DFT results

## cubic RhReTi2 (space group Pm-3m, No. 221)
r²SCAN results
magnetic moment: 0.00 μB/formula unit

## tetragonal VK2F6 (space group I4/mmm, No. 139)
r²SCAN results
remark: the magnetic order is undecided
magnetic moment: 1.00 μB/formula unit

## Ca2MnI6 (space group R-3)
r²SCAN+rVV10 results
remark: other calculations of this phase find no net moment
magnetic moment: 5.00 μB/formula unit

## orthorhombic FeCr3B2 (space group Fmm2, No. 42)
r²SCAN results
remark: doubtful
magnetic moment: 1.19 μB/formula unit

## tetragonal Ni4Y2GeP3 (space group P4mm, No. 99)
r²SCAN results
magnetic moment: 0.00 μB/formula unit

## trigonal NiCsSiO4 (space group P31c, No. 159)
PBE+U results
magnetic moment: 0.00 μB/formula unit

## rhombohedral VSr3NaO6 (space group R-3c, No. 167)
PBE+U results
magnetic moment: 0.00 μB/formula unit

## hexagonal TaFeP2I2 (space group P-6m2, No. 187)
PBE+D3(BJ) results
remark: another spin order may be lower
magnetic moment: 1.29 μB/formula unit

## cubic AlInF6 (space group Fm-3m, No. 225)
r²SCAN results
magnetic moment: 0.00 μB/formula unit

## cubic NpPa3Rb4S12 (space group Im-3m, No. 229)
r²SCAN+rVV10 results
magnetic moment: 1.0 μB/formula unit

## Cu2TiSnO6 (space group R3)
GGA-PBE results
remark: another spin order may be lower
magnetic moment: 2.0 μB/formula unit

## cubic technetium trioxide (space group Pm-3m, No. 221)
r²SCAN results
magnetic moment: 0.00 μB/formula unit

## monoclinic Ni3Pt2Co (space group Cm, No. 8)
DFT-LDA results
remark: another spin order may be lower
magnetic moment: 4.48 μB/formula unit

## hexagonal Ga3Co2RuSc3 (space group P-62m, No. 189)
r²SCAN results
remark: doubtful; another spin order may be lower
magnetic moment: 1.45 μB/formula unit

## triclinic Ga2NiTe4 (space group P1, No. 1)
r²SCAN+rVV10 results
magnetic moment: 0.00 μB/formula unit

## RbV3O6 (space group P21/m)
r²SCAN+U results
remark: the magnetic order is undecided
magnetic moment: 4.0 μB/formula unit

## Cu6NiO4 (space group P21212)
r²SCAN results
remark: another spin order may be lower
magnetic moment: 2.00 μB/formula unit

## orthorhombic RuScP (space group Pnma, No. 62)
r²SCAN results
magnetic moment: 0.00 μB/formula unit

## cubic AlCoRuNb (space group F-43m, No. 216)
r²SCAN results
remark: other calculations of this phase find no net moment
magnetic moment: 1.00 μB/formula unit

## tetragonal CoNb4P (space group P4/mcc, No. 124)
r²SCAN results
magnetic moment: 0.00 μB/formula unit

## tetragonal KPN2 (space group I-42d, No. 122)
r²SCAN results
magnetic moment: 0.00 μB/formula unit

## tetragonal IrW4TaB2 (space group I4/mcm, No. 140)
GGA-PBE results
magnetic moment: 0.00 μB/formula unit

## tetragonal NiPt2Fe3 (space group P4/mmm, No. 123)
DFT-LDA results
remark: another spin order may be lower
magnetic moment: 9.59 μB/formula unit

## ThC (space group C2/m)
r²SCAN results
magnetic moment: 0.00 μB/formula unit